Calculations on spinel Lu2MgS4 with r2SCAN with the gap of HSE06, with independent particles yield a film's extinction coefficient k at 532 nm of 0.00 and a film's refractive index n at 532 nm of 2.39.